Simulation summary

With r2SCAN, we obtain for PbMgO3 in R3c (calculated at 300 K) a κ_L of 11 W/m·K, an isotopically pure κ_ph of 11 W/m·K, a lattice thermal conductivity at a crystallite size of 100 nm of 5.7 W/m·K, a lattice contribution to the thermal diffusivity of 3.9 mm²/s, a constant-volume heat capacity of 2.71 MJ/(m³ K) and a heat-capacity-weighted relative anharmonic linewidth (% of phonon frequency) of 1.4.

Calculations on AgRhSnS4 in Imma (calculated at 300 K) with r2SCAN yield a phononic part of the thermal conductivity for heat flow along the crystallographic a axis of 4.7 W/m·K, a κ_L along b of 4.6 W/m·K and a LTC along the c-axis of 4.2 W/m·K.

Calculations on Zr2Ni2AlBi in I-42d (at 300 K) with r2SCAN yield a phononic part of the thermal conductivity for heat flow along the crystallographic a axis of 9.3 W/m·K, a κ_L along b of 9.3 W/m·K and a LTC along the c-axis of 7.6 W/m·K.

Calculations on BaCa4Co2N4 in P4/ncc (calculated at 300 K) with r2SCAN yield a phononic part of the thermal conductivity for heat flow along the crystallographic a axis of 3.3 W/m·K, a κ_L along b of 3.3 W/m·K and a LTC along the c-axis of 5.4 W/m·K.

With r2SCAN+rVV10, we obtain for SrCaSeS in R3m (calculated at 600 K) a κ_L of 3.4 W/m·K, an isotopically pure κ_ph of 3.5 W/m·K, a lattice thermal conductivity at a crystallite size of 100 nm of 2.7 W/m·K, a lattice contribution to the thermal diffusivity of 2.2 mm²/s, a constant-volume heat capacity of 1.54 MJ/(m³ K) and a heat-capacity-weighted relative anharmonic linewidth (% of phonon frequency) of 2.3.

With r2SCAN, we obtain for thoreaulite (SnTa2O6) (calculated at 300 K) a phononic part of the thermal conductivity for heat flow along the crystallographic a axis of 2.7 W/m·K, a κ_L along b of 2.9 W/m·K and a LTC along the c-axis of 4.1 W/m·K.

Calculations on NaCa2Al2(PO4)2(OH)F4·2H2O in P2_1/m (calculated at 300 K) with r2SCAN yield a κ_L of 2.7 W/m·K, an isotopically pure κ_ph of 2.7 W/m·K, a lattice thermal conductivity at a crystallite size of 100 nm of 2.2 W/m·K, a lattice contribution to the thermal diffusivity of 1.0 mm²/s, a constant-volume heat capacity of 2.56 MJ/(m³ K) and a heat-capacity-weighted relative anharmonic linewidth (% of phonon frequency) of 2.1.